Simulation summary

Within r²SCAN+U shifted to the HSE06 gap, CaPaMo2O8 [I-4] is found to have a refractive index at long wavelengths of 2.48, an electronic permittivity of 6.16, a refractive index at 589 nm of 3.06, a birefringence at long wavelengths of 0.046, a birefringence at 589 nm of 0.101 and an onset of direct absorption at 1 per μm of 1.57 eV.

ZnCd<sub>3</sub>SeTe<sub>3</sub> [Cm] was studied in r2SCAN, where its lowest optical phonon at the zone centre (negative if imaginary) equals 30.63 cm⁻¹.

C<sub>12</sub>H<sub>17</sub>PS [P1] was studied in r²SCAN+rVV10, where its distance to the next valence band equals 0.02 eV.

Within r2SCAN, In2S2Se [Cc] is found to have a formation energy of -0.72 eV per atom.

Within r2SCAN, strontium lutetium oxide (SrLu<sub>2</sub>O<sub>4</sub>) [Pnma] is found to have a density of 8.56 g/cm³, an energy above competing phases of -26 meV/atom and a cohesive energy of 6.75 eV/atom.

Within r2SCAN, MoW<sub>2</sub>S<sub>6</sub> [P3m1] (remark: signs depend on the cell's orientation) is found to have a second-harmonic coefficient (d31) of -0.76 pm/V, a second-harmonic coefficient (d22) of 0.18 pm/V and a second-harmonic coefficient (d33) of 0.07 pm/V.

Pd<sub>15</sub>Mg<sub>2</sub>Ca<sub>2</sub> [R-3m] was studied in r2SCAN, where its quadrupole coupling size (Mg) equals 7.54 MHz and its highest NQR line (Mg) equals 2.26 MHz.

Within r2SCAN, V7Al [Cmmm] is found to have a resistivity times mean free path along worst axis of 16.1 ×10⁻¹⁶ Ω m² and a spin polarisation of current of 15 %.

PbSbO<sub>2</sub>I [P2<sub>1</sub>/m] was studied in AM05, where its mean electron effective mass equals 0.63 electron masses.

Cu3Ti-type SnCu<sub>3</sub> (sheared by +4.5% between the [010] and [100] axes) was studied in r2SCAN (remark: doubtful: two programs disagree under PBEsol), where its longest distance from Cu to its first shell of neighbours equals 2.960 Å.

8H-barium manganese trioxide (at a temperature of 600 K) was studied in r²SCAN+U, where its lattice thermal conductivity (a) equals 2.0 W/(m K), its lattice thermal conductivity (b) equals 2.0 W/(m K) and its lattice thermal conductivity (c) equals 3.0 W/(m K).

Ga<sub>3</sub>Nb<sub>4</sub>Ta [I4/mcm] was studied in r2SCAN, where its states at the Fermi level per eV per atom of its element (Ta 5d) equals 0.61, its states at the Fermi level per eV per atom of its element (Nb 4d) equals 0.82, its states at the Fermi level per eV per atom of its element (Ga 4s) equals 0.017 and its states at the Fermi level per eV per atom of its element (Ga 4p) equals 0.13.

ScAg<sub>2</sub>AsSe<sub>4</sub> [Imma] was studied in r2SCAN, where its gap slope with pressure equals -24.0 meV/GPa, its calculated gap slope with log volume equals 1.70 eV, its calculated least direct gap slope with log volume equals 0.58 eV and its hydrostatic bulk modulus equals 70.7 GPa.

The (001) face of NiTmSi<sub>2</sub> [Cmcm] (NiTmSi2-terminated, with NiTmSi2 beneath) was studied in r2SCAN, where its tensile surface stress averaged over directions equals 2.6 N/m.

Zr2Co3Ga4 [Fmmm] was studied in r2SCAN, where its electrons per atom (filled shells, Zr 4d) equals 3.1, its band centre from the Fermi level (filled shells, Zr 4d) equals -2.24 eV, its electrons per atom (filled shells, Co 3d) equals 7.8, its band centre from the Fermi level (filled shells, Co 3d) equals -1.94 eV, its electrons per atom (filled shells, Ga 4s) equals 1.1 and its band centre from the Fermi level (filled shells, Ga 4s) equals -6.73 eV.

Within r2SCAN, GaCo<sub>3</sub>Mn<sub>2</sub> [P6<sub>3</sub>/mmc] is found to have a net magnetic moment of 2.13 μB per atom.

Within r2SCAN, PbLa2Se3 [P-3m1] is found to have a density of 6.873 g/cm³, a mean distance to the nearest neighbour of 3.044 Å, a lattice constant a of 4.328 Å, a lattice constant c of 10.75 Å and a mean distance from the Pb site to its 6 nearest neighbours of 3.093 Å.

Within BEEF-vdW, Ti5Si3 [P63/mcm] is found to have a spin moment of Ti of 0.00 μB.

PuCuTlSe<sub>3</sub> [Cmcm] was studied in r²SCAN+rVV10, where its energy above hull equals 0.0 meV/atom, its cohesive energy equals 4.09 eV/atom, its density equals 8.09 g/cm³ and its formation energy with spin-orbit coupling equals -1.023 eV/atom.

MoP2 [Cmc21] was studied in HSE06 + spin-orbit coupling, where its undoped Seebeck coefficient (a, 300 K) equals 7 μV/K, its undoped Seebeck coefficient (a, 600 K) equals 8 μV/K, its undoped Seebeck coefficient (a, 900 K) equals 7 μV/K, its undoped Seebeck coefficient (b, 300 K) equals -18 μV/K, its undoped Seebeck coefficient (b, 600 K) equals -33 μV/K and its undoped Seebeck coefficient (b, 900 K) equals -44 μV/K.

Within HSE06, free holes in beta-germanium(IV) selenide [P2<sub>1</sub>/c] is found to have a Seebeck coefficient at 300 K (doping 1e+18 per cm³) of 583 μV/K, a Seebeck coefficient at 300 K (doping 1e+19 per cm³) of 385 μV/K, a Seebeck coefficient at 300 K (doping 1e+20 per cm³) of 190 μV/K and a Seebeck coefficient at 300 K (doping 1e+21 per cm³) of 40 μV/K.

Within r2SCAN, ZnAuSr [P-6m2] is found to have a formation energy of -0.62 eV per atom.

Sn<sub>2</sub>InPd<sub>2</sub>RhY<sub>3</sub> [Amm2] was studied in r2SCAN, where its wavelength (dip in reflectance) equals 440 nm and its reflectance (dip in reflectance) equals 46 %.

Zn<sub>5</sub>Sc [P6/mmm] was studied in r2SCAN, where its interband ε2 (0.5 eV) equals 26, its interband ε2 (0.75 eV) equals 19, its interband ε2 (1 eV) equals 20, its interband ε2 (1.25 eV) equals 22, its interband ε2 (1.5 eV) equals 23 and its interband ε2 (2 eV) equals 19.

Si on Ge's site next to Sn on Ge's site in diamond-cubic Ge [Fd-3m] was studied in HSE06, where its binding energy (positive if they attract) (Si_Ge(0) + Sn_Ge(0) → Si_Ge–Sn_Ge(0)) equals -0.01 eV.

Within LDA, a neutral missing P atom (site 2 of 3) in Y<sub>8</sub>P<sub>4</sub>Se<sub>3</sub> [C2/m] (30-atom host supercell) is found to have a density of states within about 0.4 eV of the Fermi level of 0.452 states/eV per atom.

C<sub>5</sub>H<sub>4</sub>N<sub>2</sub>Se<sub>2</sub> [P2<sub>1</sub>/m] was studied in PET-MAD-S 1.6+D3(BJ) (machine-learned potential), where its formation energy equals 0.10 eV per atom.

Cs3RbAu2AsP [Pm] was studied in PET-MAD-S 1.6 (machine-learned potential), where its lowest optical phonon at the zone centre (negative if imaginary) equals 34.49 cm⁻¹.

CuMoTi<sub>2</sub> [P4/mmm] was studied in r²SCAN+SOC (remark: doubtful: it includes the strain energy of another functional's geometry), where its formation energy equals -0.14 eV per atom.

C<sub>9</sub>H<sub>18</sub>N<sub>2</sub>O<sub>3</sub>S [P2<sub>1</sub>] was studied in r²SCAN+rVV10 shifted to the HSE06 gap, where its refractive index at 589 nm (along b) equals 1.64, its refractive index at 589 nm (at 29° from c) equals 1.65 and its refractive index at 589 nm (at 33° from a) equals 1.67.

Within r2SCAN, a neutral missing Ba atom in Mo<sub>2</sub>Ba<sub>3</sub>O<sub>9</sub> [R-3c] (μ_Ba at the Ba-rich limit) is found to have a change of net moment of 0.0 μB.

Within r2SCAN, Ru2Al [Cmcm] is found to have a states at the Fermi level per eV per atom of its element (Ru 4d) of 0.98 and a states at the Fermi level per eV per atom of its element (Al 3p) of 0.13.